Calculated properties

When La₅MgO₁₆Re₃ (No. 2) is calculated with DFT-r2SCAN, the minimum Re–O interatomic distance is 1.90 angstrom, the minimum Mg–O interatomic distance is 2.06 angstrom and the minimum La–O interatomic distance is 2.40 angstrom.
When ORb₅Tl₃ (No. 63) is calculated with DFT-r2SCAN, the minimum Rb–O interatomic distance is 2.62 angstrom and the nearest-neighbour spacing d(Tl–Tl) is 3.04 angstrom.
When Ba2MnTaS6 (Fm-3m) is calculated with DFT-r2SCAN, the minimum Ta–S interatomic distance is 2.42 angstrom, the minimum Mn–S interatomic distance is 2.43 angstrom and the minimum Ba–S interatomic distance is 3.43 angstrom.
We ran DFT-r2SCAN on D03 Fe₃Ge and found that its nearest-neighbour spacing d(Fe–Fe) is 2.49 angstrom and its minimum Fe–Ge interatomic distance is 2.49 angstrom.
When BiSc₅ (No. 65) is calculated with DFT-r2SCAN, the minimum Sc–Bi interatomic distance is 3.16 angstrom and the nearest-neighbour spacing d(Sc–Sc) is 3.16 angstrom.
When FeH₅Lu (No. 63) is calculated with DFT-r2SCAN, the minimum Fe–H interatomic distance is 1.55 angstrom and the minimum Lu–H interatomic distance is 2.17 angstrom.
When AuCuTi₂ (No. 51) is calculated with DFT-r2SCAN, the minimum Ti–Au interatomic distance is 2.67 angstrom and the minimum Ti–Cu interatomic distance is 2.67 angstrom.
When Al₂SnZr₅ (No. 140) is calculated with DFT-r2SCAN, the nearest-neighbour spacing d(Al–Al) is 2.77 angstrom, the minimum Zr–Al interatomic distance is 2.88 angstrom and the minimum Zr–Sn interatomic distance is 3.05 angstrom.
When AlS₃Y₄ (No. 65) is calculated with DFT-r2SCAN, the minimum Y–S interatomic distance is 2.78 angstrom and the minimum Y–Al interatomic distance is 2.85 angstrom.
We ran DFT-r2SCAN on Pd₅PtSc₂ (No. 55) and found that its minimum Sc–Pd interatomic distance is 2.80 angstrom, its minimum Sc–Pt interatomic distance is 2.80 angstrom, its nearest-neighbour spacing d(Pd–Pd) is 2.81 angstrom and its minimum Pd–Pt interatomic distance is 2.81 angstrom.
When Cl₅La₄Ni (No. 71) is calculated with r²SCAN+rVV10, the minimum La–Ni interatomic distance is 2.67 angstrom and the minimum La–Cl interatomic distance is 2.91 angstrom.
When MgCu2In2 (Pmmn) is calculated with DFT-r2SCAN, the minimum Cu–In interatomic distance is 2.67 angstrom and the minimum Mg–Cu interatomic distance is 2.67 angstrom.